Simulation summary

| Crystal | Symmetry | Theory | Hole mass (in the ab plane) [m_e] | Hole mass (along c) [m_e] |
|---|---|---|---|---|
| CrUMoO₆ | P3̄1c | r²SCAN+U | 5.0 | 2.6 |